At the r2SCAN level, Cs3OBr (Pm-3m) shows a unit cell volume of 192.8 Å³ and a number of formula units Z of 1.